At the r²SCAN+U level, monoclinic Cu₂F₈Sb (C2/m) shows a number of 3d electrons per copper atom in filled states of 9.5, a band center ε_3d − E_F of occupied Cu states of -2.92 eV, a number of 5s electrons per antimony atom in filled states of 0.6, a band center ε_5s − E_F of occupied Sb states of -11.74 eV, a number of 5p electrons per antimony atom in filled states of 0.8 and a band center ε_5p − E_F of occupied Sb states of -8.52 eV.
At the DFT (r2SCAN) level, MnFe5Co2 (Pmmm) (on the lattice of MnFe5Pd2) shows a D(E) averaged from about 0.2 eV below to about 0.2 eV above E_F of 0.630 states/eV per atom, a spin polarization near E_F of -55.35 % and a largest local magnetic moment (spin contribution) of 3.673 μ_B.
At the r²SCAN+rVV10 level, Fm-3m Au(111) on Cmc21 Al4CO4(110) (remark: this method failed a lab check: work of separation) shows a W_sep of 0.732 J/m2.
According to r²SCAN+rVV10 with HSE06 band edges, R-3m CuInO2(11-20) on P63/mmc MoSe2(0001) has a barrier height for holes going from CuInO₂ to MoSe₂ of 0.189 eV and a barrier height for electrons going from MoSe₂ to CuInO₂ of 0.474 eV.
At the v2-sregTM level, CV2 (P-3m1) (-2% biaxial strain in the (11-20) plane) (remark: doubtful: the average over energy may be far from the value at the Fermi level itself, and can even change the other way) shows a D(E) averaged from about 0.2 eV below to about 0.2 eV above E_F of 0.457 states/eV per atom.
According to r²SCAN+rVV10, the (001) facet of triclinic AuO₃Se (P1̄) (outermost layer a half-occupied layer of Au, subsurface O) has a Δz of surface Au (positive away from the slab center) of -0.27 Å.
At the r²SCAN+rVV10 shifted to the HSE06 gap level, K3Sr2PaS6 (C2/m) shows a long-wavelength refractive index of 2.05, an electronic dielectric constant of 4.20, a n at 589 nm of 2.14, a double refraction at long wavelengths of 0.056, an optical birefringence at 589 nm of 0.068 and an Abbe no. of 16.
According to r²SCAN+U, Ag2FeF8 (P-3m1) has a main component V_zz of the EFG tensor at Ag of 15.2 ×10²¹ V/m², a silver electric field gradient (EFG) asymmetry parameter of 0.00, a main component V_zz of the EFG tensor at Fe of 2.76 ×10²¹ V/m² and an iron electric field gradient (EFG) asymmetry parameter of 0.00.
According to DFT (r2SCAN), Hf3Y on amorphous ZrO2 (remark: a learned potential made the glass) has a vacuum work function of the electrode cleaved from the insulator of 3.27 eV and a work of adhesion W_ad for rigid separation of 4.14 J/m2.
At the DFT (r2SCAN) level, tetragonal AlAu₄Ga₃Sr₂ (P4̄m2) shows a shear modulus G of 27.4 GPa, an elastic modulus of 73.6 GPa, a Poisson's coefficient ν of 0.34, a density ρ of 9.34 g cm⁻³, an inverse volume compressibility of 78.7 GPa and an A_U of 0.69.
At the r²SCAN+rVV10 shifted to the HSE06 gap level, monoclinic Cl₈CsNaNp₂ (C2/m) shows a photon energy at which the direct absorption coefficient reaches 1 μm⁻¹ of 3.81 eV, a calculated absorption onset energy minus bandgap of 0.24 eV, a photon energy at which the direct absorption coefficient reaches 10 μm⁻¹ of 5.09 eV, an optical absorption coefficient for vertical transitions at a wavelength of 589 nm of 0.00 per μm and a maximum theoretical PV efficiency for a 0.5-micrometer-thick absorber (direct absorption only) of 0.3 %.
At the DFT-PBEsol level, trigonal Cd₅HgSe₃Te₃ (P3m1) shows a lowest optical phonon frequency at Γ (imaginary shown as negative) of 16.84 1/cm, an orientation-averaged phonon thermal conductivity at 300 K of 1.851 W/m·K and a κ_l,avg (300 K, no isotope scattering) of 1.865 W/m·K.